First-principles data

We ran r²SCAN with hybrid band edges on amorphous Hf0.5Pr0.5O1.27N0.32 on GaN (remark: a learned potential made the glass; this method failed a lab check: barrier for electrons; 4f levels left out) and found that its electron barrier is 1.495 eV.

When the 121Sb Mössbauer spectrum of Ag1 Sb1 Sn2 Te4 in P2/m is calculated with r²SCAN+rVV10, the isomer shift against InSb (Sb) is -5.52 mm/s, the quadrupole coupling (Sb) is 0.65 mm/s, the field gradient Vzz (Sb) is -1.48 ×10²¹ V/m² and the field gradient's asymmetry (Sb) is 0.20.

We ran DFT-r2SCAN on Mo3 Ta1 V2 in P4/mmm and found that its plasma frequency is 7.29 eV, its rms Fermi velocity is 7.03 ×10⁵ m/s, its resistivity times mean free path is 6.95 ×10⁻¹⁶ Ω m², its lowest plasma frequency is 6.58 eV, its highest plasma frequency is 7.62 eV and its resistivity times mean free path along best axis is 6.42 ×10⁻¹⁶ Ω m².

When a neutral Pt vacancy in LaRh2PtB in P4/mmm (30-atom cell, from the pure elements) is calculated with DFT-r2SCAN, the defect formation energy is 1.13 eV.

We ran r²SCAN+rVV10 on C16H32O4 in P-1 and found that its elastic constant (C11) is 16.7 GPa, its elastic constant (C12) is 6.7 GPa, its elastic constant (C13) is 7.0 GPa, its elastic constant (C22) is 27.0 GPa, its elastic constant (C23) is 7.1 GPa and its elastic constant (C33) is 20.3 GPa.

We ran DFT-r2SCAN on a (001)-oriented surface of Hf1 N5 Sc4 in I4/m and found that its surface energy is 1.47 J/m2.

When Hf2 In1 Ti1 in I4/mmm is calculated with DFT-r2SCAN, the electrons per atom (filled shells, Hf 5d) is 3.1, the band centre from the Fermi level (filled shells, Hf 5d) is -1.53 eV, the electrons per atom (filled shells, Ti 3d) is 2.8, the band centre from the Fermi level (filled shells, Ti 3d) is -1.21 eV, the electrons per atom (filled shells, In 5s) is 1.1 and the band centre from the Fermi level (filled shells, In 5s) is -6.39 eV.

We ran DFT-r2SCAN on NaCaBiMoO6 in Pna21 and found that its electron self-trapping energy is 1.04 eV, its depth of the self-trapped electron's level is 2.21 eV and its self-trapping energy of an electron on a metal or metalloid is 1.04 eV.